DFT results

Calculations on BaPRu2Si (I4mm) with LDA yield a cell volume V (10 atoms) of 188.9 Å³.
With PET-OMAD-S (machine-learned potential), we obtain for MgAl2Si2 (P-3m1) a cell volume of 94.08 Å³ and a number of atoms in the cell of 5.
With rev-vdW-DF2, we obtain for the hafnium tin sulfide HfSnS4 (P3m1) a volume of the unit cell of 135.8 Å³, a number of atoms in the cell of 6 and a volume per atom of 22.63 Å³.
Calculations on the nickel nitride Ni3N2 (R-3c) with MS-PBEl yield a unit cell volume (hexagonal axes, 30 atoms) of 281.0 Å³ and a volume per atom of 9.367 Å³.
With r2SCAN+D3(BJ)-ATM, we obtain for Mg5NbO6 (C2/m) a volume of the conventional unit cell of 233.0 Å³ and a number of atoms in the cell of 24.
With r²SCAN, we obtain for the barium lanthanum niobium oxide Ba2LaNbO6 (Fm-3m) a conventional cell volume (40 atoms) of 656.6 Å³.
With LDA, we obtain for intermetallic CaPd7 (Fm-3m) a volume of the unit cell (32 atoms) of 477.6 Å³ and a volume per atom of 14.92 Å³.
Calculations on Cs2AmO2Cl4 (C2/m) with r2SCAN+rVV10 yield a volume of the conventional unit cell of 509.8 Å³ and a number of formula units Z of 2.
With r²SCAN, we obtain for intermetallic TiNb2Rh3 (Cmmm) a conventional cell volume of 369.6 Å³ and a number of atoms in the cell of 24.
Calculations on FeGe2NdO7 (P2_1/c) with r2SCAN+U yield a cell volume (44 atoms) of 555.7 Å³.
Calculations on AsIn3Sb2 (P-3m1) with PBEsol yield a cell volume of 155.1 Å³ and a number of atoms in the cell of 6.
Calculations on intermetallic Pt4Ag2InGa (P4/mmm) with BEEF-vdW yield a unit-cell volume of 271.0 Å³ and a number of formula units Z of 2.
Calculations on the strontium palladium fluoride SrPdF6 (R-3m) with HSE06 yield a unit cell volume (hexagonal axes) of 321.0 Å³ and a number of formula units Z of 3.
With PBEsol, we obtain for Sn3Ge3STe5 (Cm) a cell volume (Z = 2) of 659.1 Å³.
With r²SCAN, we obtain for the gadolinium niobium iridium antimonide GdNbIr2Sb2 (I-42d) a unit-cell volume of 519.4 Å³ and a number of formula units Z of 4.
With PET-OMAD-S (machine-learned potential), we obtain for Cd2GeSiN4 (I-42m) a unit-cell volume (16 atoms) of 197.4 Å³ and a volume per atom of 12.34 Å³.
Calculations on the yttrium copper antimonide Y3Cu3Sb4 (I-43d) with r²SCAN yield a unit cell volume of 876.0 Å³, a number of formula units Z of 4 and a volume per atom of 21.90 Å³.
With HSE06, we obtain for BaF6Te (C2/m) (remark: doubtful) a unit cell volume (16 atoms) of 408.1 Å³.
Calculations on AcMg4P3Te (P3m1) with r2SCANh yield a unit cell volume of 237.0 Å³, a number of atoms in the cell of 9 and a volume per atom of 26.33 Å³.
Calculations on As3Ba8Te3 (R3) with r²SCAN yield a cell volume (hexagonal axes) of 1604 Å³ and a number of formula units Z of 3.
With HISS, we obtain for stannite Cu2CdSnS4 (I-42m) a volume of the unit cell (16 atoms) of 340.0 Å³ and a volume per atom of 21.25 Å³.
Calculations on C2Hf2NZr (P3m1) with PBEsol yield a unit cell volume (Z = 1) of 72.68 Å³.
Calculations on the zirconium platinum sulfide ZrPtS4 (C2/m) with PBE+D3(BJ) yield a conventional cell volume (Z = 2) of 240.9 Å³.
Calculations on intermetallic W4Ta3Mo (Pm) with EAM (force field) yield a volume of the unit cell of 135.3 Å³ and a number of formula units Z of 1.